r2SCAN+rVV10 gives NbP(001) on top of WN(0001) a shortest distance across of 2.66 Å.
r2SCAN+rVV10 predicts that PtSn(10-10) on top of MgO(100) has a shortest distance across of 2.29 Å and an interface dipole of 1.40 eV.
r2SCAN+rVV10 gives Fm-3m CoSi2(111) on F-43m ZnS(111)A, fit 2 a shortest distance across of 2.43 Å and an interface dipole of 1.04 eV.
r2SCAN+rVV10 gives Ia-3 In2O3(100) on P-31m SrSb2O6(10-12) a shortest distance across of 1.95 Å.